First-principles data

With r2SCAN+rVV10, we obtain for Hf0.75Ta0.2La0.05O2.08 glass (remark: a learned potential made the glass) a volumetric mass density of 9.00 g/cc.

Calculations on hexagonal Co4P3Zr2 [P-62m] with r²SCAN yield a crystal density of 7.43 g/cc.